Calculated properties

silver bismuth zinc fluoride AgBiZnF$_{6}$ (P-31c) | r²SCAN | Zn–F nearest-neighbor distance: 2.04 Å | Bi–F nearest-neighbor distance: 2.28 Å | Ag–F nearest-neighbor distance: 2.47 Å
As1 La1 O1 Ta1 (P4/nmm), lattice parameters set to LaTaPO values | MACE-MPA-0 (machine-learned potential) | frequency of the lowest Γ-point optical mode (negative values denote imaginary frequencies): 58.50 1/cm
β-NaTiP$_{2}$O$_{7}$ | r2SCAN+U (remark: without LO-TO splitting) | highest-frequency Γ mode without LO–TO splitting: 1251 1/cm
Al2AsP (P-4m2) | Boltzmann equation in r2SCAN | proportion of κ$_{L}$ due to wave-like phonon tunnelling at 300 K (Boltzmann equation, r2SCAN): 0.06 % | κ$_{L}$ anisotropy (max/min) at 300 K from the r²SCAN phonon BTE: 1.28 | smallest principal value of the lattice thermal conductivity tensor at 300 K from the Boltzmann transport equation with r²SCAN: 53.99 W/m-K | average relative linewidth ⟨Γ/ω⟩ at 300 K from the r2SCAN phonon Boltzmann equation: 0.34 % | average κ$_{L}$ (r2SCAN, 300 K): 64.2 W/m-K